Y6Ge2AsTe3 [C2/m]
functional: r2SCAN+rVV10
real permittivity ε′ at 633 nm: 7.5
imaginary dielectric function ε_2(633 nm): 9.9

RbYHf2O6 [P2/m]
functional: r2SCAN0
clamped-ion dielectric permittivity ε(∞): 2.87
frequency of the lowest Γ-point optical mode: 46 1/cm
highest Γ-point phonon frequency including LO–TO splitting: 760 1/cm

TiNbO3N [P2_1]
functional: DD-RSH-CAM with spin-orbit coupling
theoretical excess of the smallest direct bandgap over the fundamental bandgap at the DD-RSH-CAM level: 0.17 eV

MoRh2Zn [I4/mmm]
functional: PET-OMAD-S (machine-learned potential)
minimum optical phonon frequency ω_min at the Γ point (imaginary modes negative): 137.9 1/cm

CaMg6Ni6 [Immm]
functional: DFT-r2SCAN
nickel 3d occupation number per atom: 9.1
band center ε_3d − E_F of occupied Ni states: -1.52 eV

GaF3 (01-12) (R-3c)/YCrO3 (110) (Pnma) heterostructure
functional: r2SCAN+rVV10 with HSE06 band edges
VBO (film relative to the substrate): -4.45 eV
CBO (film relative to the substrate): -1.12 eV

Li2MgCoCl6 [R3]
functional: r2SCAN+U
Co–Cl nearest-neighbor distance: 2.43 angstrom
Li–Cl nearest-neighbor distance: 2.47 angstrom
Mg–Cl nearest-neighbor distance: 2.48 angstrom

ScMgTi [P4/nmm]
functional: DFT-r2SCAN
ΔE_f: 0.03 eV/atom

In2Ga3P5 [R3m]
functional: DFT-r2SCAN
a: 3.980 angstrom
c: 49.01 angstrom
density ρ: 4.398 g/cc
average nearest-neighbor distance: 2.406 angstrom

PtSe2O5 [C2/c]
functional: r2SCAN and r2SCAN+rVV10
static relative permittivity: 6.7

Bi2Sb4Se4Te5 [Cm], sheet, 1 layer
functional: PET-OMAD-S+D3(BJ) (machine-learned potential)
cleavage energy: 0.72 J/m²

ZnSb2 [P2_1/c]
functional: r2SCAN+rVV10
bulk-to-shear modulus ratio: 1.93
longitudinal speed of sound: 3.76 km/s
transverse sound velocity: 2.08 km/s
average sound velocity: 2.32 km/s
T_D: 221 K
κ_L,min: 0.45 W/m·K

MnAuCoGe [F-43m]
functional: r2SCAN+SOC
magnetic moment: 1.55 Bohr magnetons per atom

NdSF [P4/nmm], Cl on S's site, in the growth that favours it most
functional: r2SCAN with HSE06 band edges
remark: further charges may be stable; Its formation energy is below zero at every Fermi level, so either the crystal takes up this defect in bulk, or a competing phase that would limit it isn't listed
defect formation enthalpy with the Fermi energy at midgap: -1.43 eV

Pt7IrO15F [Pm]
functional: B3LYP
theoretical band gap: 1.18 eV

Ba2Fe11Ge2O22 [P-3m1]
functional: r2SCAN+U
magnetisation μ_0M: 0.38 T
spin polarization ratio at the Fermi level: -100 %